Simulation summary

ZrNb₂C₃ (No. 12); r2SCAN with the coupling to phonons; r2SCAN Sommerfeld coefficient 7.39 mJ/(mol K²)